Calculated properties

Task: estimate the DFT (PBEsol) result for GaMgZn (I4mm, tetragonal).
Answer: formation energy -0.03 eV per atom